Calculated properties

[r²SCAN] trigonal Ca-Au-Zn compound Ca₂Au₇Zn₁₂ (P3̄): E_hull = 31 meV atom⁻¹, energy of cohesion = 2.52 eV/atom, electronic density of states at the Fermi level N(E_F) = 0.31 per eV per atom, bare Sommerfeld coefficient = 15.3 mJ/(mol K²), volumetric mass density = 9.77 g/cm³, formation energy with SOC = -0.352 eV/atom
[PBEsol+DMFT] TiAlO3 (R-3): electronic heat capacity coefficient = 23.205 mJ/(mol K²)
[first-order quasi-harmonic phonons in HSE06 (with r2SCAN's k-mesh correction)] YNbO4 (I41/amd): average linear thermal expansion coefficient at room temperature (HSE06) = 4.6 10⁻⁶/K, average linear CTE (300–1000 K, HSE06) = 5.5 10⁻⁶/K, average Grüneisen parameter at room temperature (HSE06) = 0.82, HSE06 thermal pressure coefficient at room temperature = 1.80 MPa/K, HSE06 bulk modulus (Reuss average) at room temperature = 130.1 GPa, C_p(300 K) from HSE06 = 115.8 J/(mol K)
[PBEsol+DMFT] orthorhombic NiSi₂P₃ (Imm2), +2% uniaxial strain along [100]: electronic heat capacity coefficient = 4.608 mJ/(mol K²)
[PBEsol+DMFT] tetragonal Co-Pd-Al compound Co₂PdAl₃ (P4/mmm), (110) surface, 4.0 Å film: electronic heat capacity coefficient = 34.578 mJ/(mol K²)
[r2SCAN, harmonic, at constant volume] cubic ruthenium palladium arsenide (RuPdAs₆) (Pn3̄): C_V(298 K) from r2SCAN harmonic phonons = 184.8 J/(mol K)
[r²SCAN] Pd5ZnIn4 (P4/mmm): E_hull = 21 meV atom⁻¹, energy of cohesion = 3.71 eV/atom, electronic density of states at the Fermi level N(E_F) = 0.33 per eV per atom, bare Sommerfeld coefficient = 7.8 mJ/(mol K²), volumetric mass density = 10.49 g/cm³
[r²SCAN] tetragonal Sc-Hf-Co compound Sc₂HfCo₃ (P4/mmm): E_hull = 0.0 meV atom⁻¹, energy of cohesion = 5.12 eV/atom, electronic density of states at the Fermi level N(E_F) = 0.35 per eV per atom, bare Sommerfeld coefficient = 4.98 mJ/(mol K²), volumetric mass density = 7.88 g/cm³, formation energy with SOC = -0.363 eV/atom